Computed values

orthorhombic Ti3Ta6Mo2W (space group No. 71) by r2SCAN+SOC (remark: doubtful: it includes the strain energy of another functional's geometry) => formation energy referenced to the Immm phases of TiTa2Mo and TiTa2W 0.641 meV/atom